Calculated properties

non-crystalline Si₀.₅₆Al₀.₂₄B₀.₂O₀.₇₂₉N₀.₇₀₁ / r²SCAN+rVV10 (remark: a learned potential made the glass) / specific heat capacity in the harmonic approximation at 500 K: 1.02 J g⁻¹ K⁻¹ / specific heat capacity in the harmonic approximation at 600 K: 1.09 J g⁻¹ K⁻¹
non-crystalline Si₆₆N₂₆C₈ (mass density 2.588 g cm⁻³) / r²SCAN+rVV10 (remark: a learned potential made the glass) / specific heat capacity in the harmonic approximation at 100 K: 0.232 J g⁻¹ K⁻¹ / specific heat capacity in the harmonic approximation at 150 K: 0.400 J g⁻¹ K⁻¹ / specific heat capacity in the harmonic approximation at 200 K: 0.538 J g⁻¹ K⁻¹ / specific heat capacity in the harmonic approximation at 250 K: 0.646 J g⁻¹ K⁻¹ / specific heat capacity in the harmonic approximation at 300 K: 0.729 J g⁻¹ K⁻¹ / specific heat capacity in the harmonic approximation at 400 K: 0.843 J g⁻¹ K⁻¹
amorphous Hf70Ta12Zr10La8 oxide / r²SCAN+rVV10 (remark: a learned potential made the glass) / specific heat capacity in the harmonic approximation at 100 K: 0.122 J g⁻¹ K⁻¹ / specific heat capacity in the harmonic approximation at 150 K: 0.181 J g⁻¹ K⁻¹ / specific heat capacity in the harmonic approximation at 200 K: 0.227 J g⁻¹ K⁻¹ / specific heat capacity in the harmonic approximation at 250 K: 0.262 J g⁻¹ K⁻¹ / specific heat capacity in the harmonic approximation at 300 K: 0.287 J g⁻¹ K⁻¹ / specific heat capacity in the harmonic approximation at 400 K: 0.320 J g⁻¹ K⁻¹
non-crystalline Ge₂₈Se₆₂S₁₀ (at.%) / r²SCAN+rVV10 (remark: a learned potential made the glass) / specific heat capacity in the harmonic approximation at 500 K: 0.335 J g⁻¹ K⁻¹ / specific heat capacity in the harmonic approximation at 600 K: 0.338 J g⁻¹ K⁻¹
non-crystalline (Al₂O₃)₀.₅₇₃(SiO₂)₀.₂₉₁(La₂O₃)₀.₁₃₇ / r²SCAN+rVV10 (remark: a learned potential made the glass) / specific heat capacity in the harmonic approximation at 100 K: 0.210 J g⁻¹ K⁻¹ / specific heat capacity in the harmonic approximation at 150 K: 0.338 J g⁻¹ K⁻¹ / specific heat capacity in the harmonic approximation at 200 K: 0.447 J g⁻¹ K⁻¹ / specific heat capacity in the harmonic approximation at 250 K: 0.535 J g⁻¹ K⁻¹ / specific heat capacity in the harmonic approximation at 300 K: 0.606 J g⁻¹ K⁻¹ / specific heat capacity in the harmonic approximation at 400 K: 0.704 J g⁻¹ K⁻¹
non-crystalline (SiO₂)₀.₆₈₉(BaO)₀.₂₁₉(B₂O₃)₀.₀₉₃ / r²SCAN+rVV10 (remark: a learned potential made the glass) / specific heat capacity in the harmonic approximation at 100 K: 0.237 J g⁻¹ K⁻¹ / specific heat capacity in the harmonic approximation at 150 K: 0.342 J g⁻¹ K⁻¹ / specific heat capacity in the harmonic approximation at 200 K: 0.428 J g⁻¹ K⁻¹ / specific heat capacity in the harmonic approximation at 250 K: 0.501 J g⁻¹ K⁻¹ / specific heat capacity in the harmonic approximation at 300 K: 0.562 J g⁻¹ K⁻¹ / specific heat capacity in the harmonic approximation at 400 K: 0.655 J g⁻¹ K⁻¹
a-Co₇₈B₂₂ (at.%) / r²SCAN (remark: a learned potential made the glass) / specific heat capacity in the harmonic approximation at 100 K: 0.225 J g⁻¹ K⁻¹ / specific heat capacity in the harmonic approximation at 150 K: 0.321 J g⁻¹ K⁻¹ / specific heat capacity in the harmonic approximation at 200 K: 0.380 J g⁻¹ K⁻¹ / specific heat capacity in the harmonic approximation at 250 K: 0.417 J g⁻¹ K⁻¹ / specific heat capacity in the harmonic approximation at 300 K: 0.442 J g⁻¹ K⁻¹ / specific heat capacity in the harmonic approximation at 400 K: 0.470 J g⁻¹ K⁻¹
non-crystalline As₁₉Sb₂₂Se₅₉ (at.%) / r²SCAN+rVV10 (remark: a learned potential made the glass) / specific heat capacity in the harmonic approximation at 100 K: 0.211 J g⁻¹ K⁻¹ / specific heat capacity in the harmonic approximation at 150 K: 0.245 J g⁻¹ K⁻¹ / specific heat capacity in the harmonic approximation at 200 K: 0.261 J g⁻¹ K⁻¹ / specific heat capacity in the harmonic approximation at 250 K: 0.269 J g⁻¹ K⁻¹ / specific heat capacity in the harmonic approximation at 300 K: 0.273 J g⁻¹ K⁻¹ / specific heat capacity in the harmonic approximation at 400 K: 0.278 J g⁻¹ K⁻¹
non-crystalline Si₀.₅₉Mg₀.₂₈Zr₀.₀₈Y₀.₀₅O₁.₃₄N₀.₂₃₇ / r²SCAN+rVV10 (remark: a learned potential made the glass) / specific heat capacity in the harmonic approximation at 500 K: 0.877 J g⁻¹ K⁻¹ / specific heat capacity in the harmonic approximation at 600 K: 0.926 J g⁻¹ K⁻¹
non-crystalline Hf₀.₇La₀.₂₃Al₀.₀₇O₀.₈₆₈N₀.₆₅₅ / r²SCAN+rVV10 (remark: a learned potential made the glass) / specific heat capacity in the harmonic approximation at 500 K: 0.311 J g⁻¹ K⁻¹ / specific heat capacity in the harmonic approximation at 600 K: 0.321 J g⁻¹ K⁻¹
non-crystalline (La₂O₃)₀.₅₈(Al₂O₃)₀.₄₂ / r²SCAN+rVV10 (remark: a learned potential made the glass) / specific heat capacity in the harmonic approximation at 100 K: 0.186 J g⁻¹ K⁻¹ / specific heat capacity in the harmonic approximation at 150 K: 0.269 J g⁻¹ K⁻¹ / specific heat capacity in the harmonic approximation at 200 K: 0.331 J g⁻¹ K⁻¹ / specific heat capacity in the harmonic approximation at 250 K: 0.377 J g⁻¹ K⁻¹ / specific heat capacity in the harmonic approximation at 300 K: 0.411 J g⁻¹ K⁻¹ / specific heat capacity in the harmonic approximation at 400 K: 0.456 J g⁻¹ K⁻¹
non-crystalline (ZrO₂)₀.₄₁₄(La₂O₃)₀.₁₄₉(SiO₂)₀.₂₉₉(TiO₂)₀.₁₃₈ / r²SCAN+rVV10 (remark: a learned potential made the glass) / specific heat capacity in the harmonic approximation at 500 K: 0.557 J g⁻¹ K⁻¹ / specific heat capacity in the harmonic approximation at 600 K: 0.579 J g⁻¹ K⁻¹